First-principles data

| Crystal | Symmetry | Theory | Remark | k at 589 nm | k at 193 nm |
|---|---|---|---|---|---|
| NiO₆Sr₂Ta | Fm3̄m | r2SCAN meta-GGA | doubtful: two programs disagree under PBEsol | 0.161 | 1.620 |